Simulation summary

compound	space group	functional	remark	result
chalcopyrite CaGeN₂	-	DFT-r2SCAN	signs depend on the cell's orientation	r63^ion -2.04 pm/V; r41^ion -0.54 pm/V
ordered Sr₀.₅Ca₀.₅SnO₃	Pmn2₁	DFT-r2SCAN	signs depend on the cell's orientation	r33^ion -0.33 pm/V; r51^ion 0.41 pm/V; r23^ion 0.17 pm/V; r42^ion 0.11 pm/V; r13^ion 0.11 pm/V